r²SCAN+rVV10 run on Ag2 Ca1 Cl8 Np1 (P2/m) finished: volume = 26.5 Å³/atom